Simulation summary

formula	symmetry	functional	result
CaNiPtO4	Imma	r2SCAN+U	electron occupation of the 3d subshell per nickel atom 8.2; centre of gravity of the occupied Ni 3d states with respect to the top of the valence band -3.10 eV; electron occupation of the 5d subshell per platinum atom 7.6; centre of gravity of the occupied Pt 5d states with respect to the top of the valence band -4.13 eV; electron occupation of the 2p subshell per oxygen atom 5.1; centre of gravity of the occupied O 2p states with respect to the top of the valence band -3.85 eV
Mg6InSn12	R-3	DFT-r2SCAN	electron occupation of the 5s subshell per indium atom 1.4; occupied In 5s band centre relative to E_F -5.43 eV; electron occupation of the 5p subshell per indium atom 2.4; occupied In 5p band centre relative to E_F -4.35 eV; electron occupation of the 5s subshell per tin atom 1.7; occupied Sn 5s band centre relative to E_F -6.78 eV
Na3PuO4(OH)2	#43	r2SCAN+U	electron occupation of the 1s subshell per hydrogen atom 0.3; centre of gravity of the occupied H 1s states with respect to the top of the valence band -4.74 eV
La2Co2Zn3 intermetallic	#12	DFT-r2SCAN	electron occupation of the 3d subshell per zinc atom 10; occupied Zn 3d band centre relative to E_F -7.37 eV